r2SCAN with HSE06 band edges predicts that O-site F in Ag$_3$BiO$_3$ (I4$_1$, no. 80) (site multiplicity 8, Wyckoff letter b, coordinates 0.04, 0.28, 0.65) (remark: further charges may be stable) has a (+/-) level relative to the valence band maximum of 1.91 eV and a (+/-) level's depth below the conduction band minimum of 0.71 eV.
HSE gives a N vacancy defect in CCa$_4$N$_4$ (Pnma, no. 62) (Wyckoff site 4c, atomic coordinates 0.5, 0.25, 0.62) (remark: further charges may be stable) a (2+/+) level relative to the valence band maximum of 1.06 eV and a (2+/+) level's depth below the conduction band minimum of 1.73 eV.
HSE gives interstitial Si in reidite (ZrSiO4) (I41/a) (remark: further charges may be stable) a (4+/2+) level relative to the valence band maximum of 4.14 eV, a (4+/2+) level's depth below the conduction band minimum of 1.83 eV, a (2+/0) level relative to the valence band maximum of 4.77 eV and a (2+/0) level's depth below the conduction band minimum of 1.21 eV.
r2SCAN with HSE06 band edges predicts that Ba vacancy in Ruddlesden-Popper Ba2ZrO4 (I4/mmm) (remark: further charges may be stable) has a (2+/-) level relative to the valence band maximum of 0.29 eV, a (2+/-) level's depth below the conduction band minimum of 4.31 eV, a (-/2-) level relative to the valence band maximum of 1.06 eV and a (-/2-) level's depth below the conduction band minimum of 3.54 eV.
HSE gives Ge-site Al in melilite-type Ba$_2$Ge$_2$MgO$_7$ a (+/0) level relative to the valence band maximum of 1.06 eV, a (+/0) level's depth below the conduction band minimum of 4.45 eV, a (0/-) level relative to the valence band maximum of 1.45 eV and a (0/-) level's depth below the conduction band minimum of 4.07 eV.
DD-RSH-CAM gives Mo on V's site in V2Te2O9 (P21/c) (site 4e at -0.0 0.25 0.04) (remark: further charges may be stable) a (+/0) level relative to the valence band maximum of 1.82 eV and a (+/0) level's depth below the conduction band minimum of 2.47 eV.
r2SCAN+rVV10 with HSE06 band edges gives Se-site N in Ge$_4$SSe$_3$ (P-1, no. 2) (Wyckoff site 2i, x = 0.3, y = 0.81, z = 0.85) (remark: further charges may be stable) a (0/-) level relative to the valence band maximum of 0.16 eV and a (0/-) level's depth below the conduction band minimum of 1.29 eV.
PBE0 predicts that Hf-site Nb paired with O-site N in monoclinic HfO$_2$ (remark: N_O–Nb_Hf(+6) may not be converged) has a (6+/5+) level relative to the valence band maximum of 0.83 eV.
r2SCAN+rVV10 with HSE06 band edges predicts that S-site O in BiPS$_4$ (Ibca, no. 73) (on the 16f position with (x, y, z) = (0.24, 0.17, 0.09)) has a (2+/0) level relative to the valence band maximum of 0.88 eV and a (2+/0) level's depth below the conduction band minimum of 1.41 eV.
r2SCAN with HSE06 band edges gives a Be vacancy defect in BeLiP (P4/nmm, no. 129) a (0/2-) level relative to the valence band maximum of 0.26 eV and a (0/2-) level's depth below the conduction band minimum of 1.51 eV.
PBE0 gives Mg on Zr's site next to Ti on Zr's site in monoclinic ZrO2 (P21/c) (remark: the host may rearrange around Mg_Zr–Ti_Zr(+2); the host may rearrange around Mg_Zr–Ti_Zr(+1)) a (2+/+) level relative to the valence band maximum of 0.64 eV.
HSE predicts that Ga-site Zn paired with Ga-site Be in monoclinic Ga$_2$O$_3$ (remark: the host may rearrange around Be_Ga–Zn_Ga(+2); the host may rearrange around Be_Ga–Zn_Ga(+1)) has a (2+/+) level relative to the valence band maximum of 0.43 eV and a (2+/+) level's depth below the conduction band minimum of 3.75 eV.
HSE gives a H interstitial in CuNb$_{13}$O$_{33}$ (C2/m, no. 12) (remark: By its imaginary polar vibration the perfect crystal would distort at 0 K, and these numbers are for the undistorted form) a (+/0) level relative to the valence band maximum of 1.97 eV and a (+/0) level's depth below the conduction band minimum of 0.00 eV.
HSE gives Ta on W's site in WO(P2O7) (C2/m) a (+/0) level relative to the valence band maximum of 0.65 eV, a (+/0) level's depth below the conduction band minimum of 2.94 eV, a (0/-) level relative to the valence band maximum of 1.22 eV and a (0/-) level's depth below the conduction band minimum of 2.37 eV.
HSE predicts that P-site O in AsIn$_4$P$_3$ (Amm2, no. 38) (Wyckoff 4d, x = 0, y = 0.25, z = 0.62) has a (+/0) level relative to the valence band maximum of 0.98 eV and a (+/0) level's depth below the conduction band minimum of 0.12 eV.
r²SCAN gives Sn-site P in SnO$_2$ glass (site-averaged) (remark: the same calculation in HSE06 failed its lab check; a learned potential made the glass; only 1 of 6 sites gave a value) a (+/0) level relative to the valence band maximum of 1.79 eV and a (0/-) level relative to the valence band maximum of 1.75 eV.
HSE gives Se-site As in In$_2$Se$_4$Te (I4/m, no. 87) a (+/0) level relative to the valence band maximum of 0.38 eV, a (+/0) level's depth below the conduction band minimum of 1.67 eV, a (0/-) level relative to the valence band maximum of 0.66 eV and a (0/-) level's depth below the conduction band minimum of 1.39 eV.
r2SCAN+rVV10 with HSE06 band edges predicts that a Te-on-Zn antisite in SeTe$_2$Zn$_3$ (Cc, no. 9) (4a site at (0.03, 0.42, 0.02)) has a (2+/+) level relative to the valence band maximum of 0.18 eV, a (2+/+) level's depth below the conduction band minimum of 2.04 eV, a (+/0) level relative to the valence band maximum of 0.76 eV, a (+/0) level's depth below the conduction band minimum of 1.47 eV, a (0/-) level relative to the valence band maximum of 1.32 eV and a (0/-) level's depth below the conduction band minimum of 0.90 eV.
r2SCAN with HSE06 band edges gives Mg on In's site in In4Sn3O12 (P1) (site 1a at 0.53 0.29 0.18) a (0/-) level relative to the valence band maximum of 1.15 eV and a (0/-) level's depth below the conduction band minimum of 1.60 eV.
r2SCAN with HSE06 band edges predicts that a H interstitial in AlPSeZn (R3m, no. 160) has a (+/-) level relative to the valence band maximum of 1.47 eV and a (+/-) level's depth below the conduction band minimum of 1.44 eV.
DD-RSH-CAM predicts that P-site C in CdGe$_2$P$_4$Zn (I-4, no. 82) (remark: further charges may be stable) has a (+/-) level relative to the valence band maximum of 0.05 eV and a (+/-) level's depth below the conduction band minimum of 1.86 eV.
r2SCAN+rVV10 with HSE06 band edges gives a Cs vacancy defect in CsS$_2$Tm (R-3m, no. 166) (remark: further charges may be stable; 4f levels left out) a (0/-) level relative to the valence band maximum of 0.36 eV and a (0/-) level's depth below the conduction band minimum of 2.64 eV.
HSE predicts that Ga-site Ni in GaS$_3$Y (Ama2, no. 40) has a (+/0) level relative to the valence band maximum of 0.00 eV, a (+/0) level's depth below the conduction band minimum of 2.84 eV, a (0/-) level relative to the valence band maximum of 0.72 eV, a (0/-) level's depth below the conduction band minimum of 2.12 eV, a (-/2-) level relative to the valence band maximum of 2.76 eV and a (-/2-) level's depth below the conduction band minimum of 0.09 eV.
DD-RSH-CAM gives Li on Mg's site in YMgAlSe4 (Imma) (remark: further charges may be stable) a (0/-) level relative to the valence band maximum of 0.45 eV and a (0/-) level's depth below the conduction band minimum of 1.30 eV.
r²SCAN gives a H interstitial paired with Se-site O in 2H-Se$_2$W (P6$_3$/mmc, no. 194) a (+/0) level relative to the valence band maximum of 0.99 eV and a (0/-) level relative to the valence band maximum of 1.16 eV.
DD-RSH-CAM predicts that interstitial H in HgBeS2 (I-42d) (remark: further charges may be stable) has a (+/-) level relative to the valence band maximum of 2.61 eV and a (+/-) level's depth below the conduction band minimum of 0.24 eV.
HSE gives interstitial F in CaZnF4 (I41/a) (remark: further charges may be stable) a (+/0) level relative to the valence band maximum of 0.43 eV, a (+/0) level's depth below the conduction band minimum of 7.33 eV, a (0/-) level relative to the valence band maximum of 1.80 eV and a (0/-) level's depth below the conduction band minimum of 5.96 eV.
HSE gives F on O's site next to a vacancy of O in HfZrO4 (Pc) (an ordered alloy) a (3+/2+) level relative to the valence band maximum of 3.63 eV, a (3+/2+) level's depth below the conduction band minimum of 1.96 eV, a (2+/+) level relative to the valence band maximum of 3.67 eV, a (2+/+) level's depth below the conduction band minimum of 1.91 eV, a (+/0) level relative to the valence band maximum of 4.93 eV and a (+/0) level's depth below the conduction band minimum of 0.65 eV.
r2SCAN+rVV10 with HSE06 band edges gives Ag-site Dy in AgBaFTe (P4/nmm, no. 129) (remark: 4f levels left out) a (-/2-) level relative to the valence band maximum of 2.48 eV and a (-/2-) level's depth below the conduction band minimum of 0.04 eV.
r2SCAN+rVV10 with HSE06 band edges gives S-site F in Cd$_2$HgS$_3$ (Cmc2$_1$, no. 36) (4a site at (0, 0.17, 0.62)) a (+/-) level relative to the valence band maximum of 1.39 eV and a (+/-) level's depth below the conduction band minimum of 0.23 eV.
r2SCAN with HSE06 band edges predicts that Ta-site vanadium in S$_3$TaTl (Pnma, no. 62) (remark: further charges may be stable) has a (2+/0) level relative to the valence band maximum of 0.41 eV, a (2+/0) level's depth below the conduction band minimum of 0.69 eV, a (0/-) level relative to the valence band maximum of 0.51 eV and a (0/-) level's depth below the conduction band minimum of 0.58 eV.
r2SCAN+rVV10 with HSE06 band edges gives a F vacancy defect in F$_{12}$Sb$_2$Sr (P-1, no. 2) (Wyckoff site 2i, x = 0.44, y = 0.79, z = 0.09) (remark: further charges may be stable) a (+/0) level relative to the valence band maximum of 5.12 eV, a (+/0) level's depth below the conduction band minimum of 2.12 eV, a (0/-) level relative to the valence band maximum of 5.16 eV and a (0/-) level's depth below the conduction band minimum of 2.08 eV.